Computed values

DFT (r2SCAN) predicts that CoReSi (space group #189) has a conventional cell volume of 108.1 Å³, a number of atoms in the cell of 9 and a volume per atom of 12.01 Å³.
DFT (r2SCAN) gives Al₃Cu₂IrY₃ (space group #189) a conventional cell volume of 173.8 Å³, a number of formula units Z of 1 and a volume per atom of 19.31 Å³.
DFT (r2SCAN) gives SrGe3 (space group P63/mmc) a unit cell volume of 189.2 Å³ and a number of formula units Z of 2.
AM05 predicts that AuScGe (space group #186) has a unit cell volume (6 atoms) of 109.1 Å³.
DFT (r2SCAN) gives Ca2Pd9Ge3 (space group C2/c) a cell volume of 929.0 Å³, a number of formula units Z of 4 and a volume per atom of 16.59 Å³.
DFT (r2SCAN) predicts that BaSrYCu4O8 (space group Amm2) has a unit-cell volume (Z = 2) of 391.8 Å³.
PET-OMat-S (machine-learned potential) gives CuCoSnSe4 (space group Imma) a cell volume V of 596.9 Å³ and a number of formula units Z of 4.
DFT-LDA predicts that N (elemental nitrogen) (space group #205) has a unit-cell volume (8 atoms) of 140.6 Å³ and a volume per atom of 17.57 Å³.
DFT (r2SCAN) predicts that Al₈C₃N₄ (space group #160) has a unit cell volume (hexagonal axes) of 492.7 Å³ and a number of formula units Z of 3.
PBE+U gives CrCsF₅ (space group #26) a unit-cell volume of 520.5 Å³, a number of atoms in the cell of 28 and a volume per atom of 18.59 Å³.
DFT (PBE) predicts that rock-salt YS (space group Fm-3m) has a unit cell volume (Z = 4) of 169.0 Å³.
hybrid DFT (HSE06) predicts that Au₄W (space group #87) has a unit cell volume (10 atoms) of 169.3 Å³.